compound & symmetry & case & theory & remark & result \\
\hline
BiScO3/BiAl0.5Lu0.5O3 heterojunction, strained to BiAl0.5Lu0.5O3 (001) & - & - & a dielectric-dependent hybrid + spin-orbit coupling & this method failed a lab check: barrier for electrons & conduction band offset of BiAl0.5Lu0.5O3 with respect to BiScO3 -0.262 eV \\
TiCu2 & P6/mmm, No. 191 & - & PBEsol & without LO-TO splitting & highest phonon wavenumber at q = 0 (without LO–TO splitting) 249 cm⁻¹ \\
Sr3Fe2O6 & R-3c, No. 167 & - & r2SCAN+U & - & energy above the convex hull 61 meV/atom; volumetric mass density 5.31 g/cm³ \\
BaY2O4 & Pnma, No. 62 & Mg on the Y site (Mg_Y), Wyck. 4c, x/a = 0.07, y/b = 0.25, z/c = 0.39 & r2SCAN with HSE06 band edges & further charges may be stable & ε(+/−) − E_v 0.96 eV; E_c − ε(+/−) 3.87 eV \\
Ce(HSO4)3 & P63, No. 173 & - & r2SCAN+U & - & energy above the convex hull 0.0 meV/atom; volumetric mass density 3.15 g/cm³ \\
BiGaO3 & P4mm & holes & HSE06 + spin-orbit coupling & - & absolute Seebeck coefficient S(T = 600 K) at doping level N = 1e+18 cm⁻³ 646 μV/K; absolute Seebeck coefficient S(T = 600 K) at doping level N = 1e+19 cm⁻³ 448 μV/K; absolute Seebeck coefficient S(T = 600 K) at doping level N = 1e+20 cm⁻³ 255 μV/K; absolute Seebeck coefficient S(T = 600 K) at doping level N = 1e+21 cm⁻³ 101 μV/K \\
Cs3ScNp2Se6 & C2/m, No. 12 & - & r2SCAN+rVV10 shifted to the HSE06 gap & - & refractive index in the long-wavelength limit 2.46; electronic contribution to the dielectric constant 6.03; refractive index n (λ = 589 nm) 2.83; static electronic birefringence 0.320; birefringence (λ = 589 nm) 0.636; photon energy hν at the 1 per micron onset of direct absorption 1.66 eV \\
Sc2Mg2Rh & I4/mmm, No. 139 & - & r2SCAN & - & absolute value of the nuclear quadrupole coupling constant of magnesium 0.839 MHz; frequency of the uppermost Mg NQR line 0.252 MHz; principal EFG component V_zz at the Rh site 0.53 ×10²¹ V/m²; EFG asymmetry parameter η at the Rh site 0.00 \\
AgAuSn8 & C222, No. 21 & -2% biaxial strain parallel to (100) & HSE06 & - & electronic density of states near the Fermi level (within about 0.2 eV) 0.413 states/eV per atom; average in-plane stress (tensile positive) -1.942 GPa \\
VCoGa2 & P4/mmm, No. 123 & - & r2SCAN & - & lightness (L*) 76; a* coordinate in CIELAB color space 1; CIELAB yellow-blue coordinate b* 8; CIELAB chroma C* 8 \\
Ca2LaGe4 & Immm, No. 71 & - & r2SCAN & - & bulk resistivity times mean free path along the axis where the product is largest 30.5 ×10⁻¹⁶ Ω m² \\
Cs4InCl5 & I4, No. 79 & - & r2SCAN+rVV10 shifted to the HSE06 gap & - & ordinary refractive index at 589 nm 1.75; refractive index n in the crystallographic c direction at λ = 589 nm 1.76 \\